Calculated properties

formula & symmetry & functional & result \\
\hline
TlSbO₃ & R-3 & HSE & theoretical layer band gap 4.08 eV \\
iron palladium bromide FePdBr₆ & C2/m & HSE & theoretical layer band gap 1.01 eV \\
TlCdBr2F & P21/m & r2SCAN+rVV10 & theoretical layer band gap 3.87 eV; theoretical layer band gap with spin-orbit coupling 3.71 eV \\
titanium tantalum selenide TiTa₂Se₆ & C2/m & r2SCAN+rVV10 & theoretical layer band gap 0.00 eV \\